trigonal TlInCl6 in P312 by r2SCAN+rVV10 → volume of the conventional unit cell (8 atoms) 217.0 Å³, volume per atom 27.13 Å³
orthorhombic TiTa2O7 in Pnna by r2SCAN+rVV10 → volume of the conventional unit cell 454.8 Å³, number of atoms in the cell 40
tetragonal Zr4Ag in I4/mmm by r2SCAN+D3(BJ) → unit cell volume (Z = 2) 215.2 Å³
rock-salt AgBr by GGA-PBEsol → volume of the conventional unit cell (8 atoms) 182.6 Å³